With RPBE against the same mixture relaxed again, we obtain for Be4Pd3Ni (space group P4/mmm) (compare: mixture) an energy in RPBE above the mixture of its competing phases of 11 meV per atom.